Calculated properties

Mg2CdTeSe2 [P21] by r²SCAN -> mean distance from Te to its 4 nearest neighbours 2.799 Å, mean distance from Se to its 4 nearest neighbours 2.613 Å